First-principles data

We ran DFT-HSE06 on the (V_{O}–P_{Ge}) defect complex in alpha-quartz germanium dioxide (P3121, #152) (remark: P_Ge–v_O(0) is lower with its parts further apart) and found that its net magnetic moment of the defect with charge 0 is 1 Bohr magnetons.